{"formula": "Ca2BiAs", "sg": "P4/mmm, #123", "xc": "r2SCAN+rVV10", "remark": "elastically unstable", "crystallographic density Dx [g/cc]": 5.67}
{"formula": "amorphous Sn49Ga40In11 oxide", "xc": "r2SCAN+rVV10", "remark": "a learned potential made the glass", "mass density ρm [g/cc]": 6.18}